DFT results

PET-OMAD-S (machine-learned potential) run on In3BN4 (Pm, No. 6) finished: conventional cell volume = 102.4 Å³, number of atoms in the cell = 8
HSE06 hybrid DFT run on K3Rb3OTe2 (Fmm2, No. 42) finished: conventional cell volume (36 atoms) = 1314 Å³, volume per atom = 36.50 Å³
r2SCAN+U run on Co7Ac8TeO24 (R-3, No. 148) finished: conventional cell volume (hexagonal axes) = 1523 Å³, number of atoms in the cell = 120
DFT (PBEsol) run on CsAgBr2 (P4/nmm) finished: conventional cell volume = 272.6 Å³, number of atoms in the cell = 8, volume per atom = 34.08 Å³
r2SCAN+rVV10 run on MgP4O11 (P-1) finished: conventional cell volume (Z = 1) = 205.6 Å³, volume per atom = 12.85 Å³
r2SCAN+rVV10 run on ThLa2Ba2Sb3S2 (I4/mmm, No. 139) finished: conventional cell volume (Z = 2) = 665.4 Å³, volume per atom = 33.27 Å³
N12 run on URhIn (P-62m) finished: conventional cell volume (Z = 3) = 185.6 Å³
SevenNet-0 (machine-learned potential) run on NaAcPH (P4/nmm) finished: conventional cell volume = 168.7 Å³, number of formula units Z = 2
r2SCAN meta-GGA run on ScPSe (Pnma, No. 62) finished: conventional cell volume (12 atoms) = 220.7 Å³
r2SCAN meta-GGA run on CoRu6Ga (P4/mmm) finished: conventional cell volume = 106.6 Å³, number of formula units Z = 1
optPBE-vdW run on rhombohedral Sb2Te3 (R-3m, No. 166) finished: conventional cell volume (hexagonal axes, Z = 3) = 515.8 Å³
r2SCAN meta-GGA run on TiZrPb2O6 (I4mm, No. 107) finished: conventional cell volume = 271.8 Å³, number of atoms in the cell = 20
r2SCAN+D3(BJ) run on C3H3BrN2O3 (P21/m) finished: conventional cell volume (Z = 2) = 281.9 Å³
SevenNet-0 (machine-learned potential) run on TiZnLa2O6 (Fm-3m, No. 225) finished: conventional cell volume = 498.2 Å³, number of formula units Z = 4
DFT-LDA run on AgNiTi2 (Fm-3m, No. 225) finished: conventional cell volume = 232.0 Å³, number of atoms in the cell = 16, volume per atom = 14.50 Å³
HSE06+D3(BJ) run on Mo2TiS5Se (P3m1, No. 156) finished: conventional cell volume (9 atoms) = 155.7 Å³, volume per atom = 17.30 Å³
rev-vdW-DF2 run on Zn2Ge3Cu3O8 (P4mm) finished: conventional cell volume (16 atoms) = 221.2 Å³
PBE+U run on V2MnCoAs2 (R3m) finished: conventional cell volume (hexagonal axes) = 254.8 Å³, number of atoms in the cell = 18, volume per atom = 14.15 Å³
DFT (PBE) run on BaPdF4 (I4/mcm) finished: conventional cell volume (24 atoms) = 434.4 Å³, volume per atom = 18.10 Å³
PET-MAD-S 1.6 (machine-learned potential) run on Ga2AlCd3Sb3Te3 (Cm, No. 8) finished: conventional cell volume = 768.7 Å³, number of formula units Z = 2
OFR2 run on AlCuCo2 (I4/mmm, No. 139) finished: conventional cell volume = 90.91 Å³, number of atoms in the cell = 8
SevenNet-l3i5 (machine-learned potential) run on GaRuFe2 (Fm-3m, No. 225) finished: conventional cell volume (16 atoms) = 209.7 Å³, volume per atom = 13.11 Å³
DFT (PBEsol) run on Al3CoPt2 (P4/mmm, No. 123) finished: conventional cell volume (6 atoms) = 79.59 Å³
MACE-MPA-0 (machine-learned potential) run on Pt4Nb3HfGe4 (Pm, No. 6) finished: conventional cell volume (12 atoms) = 194.8 Å³, volume per atom = 16.24 Å³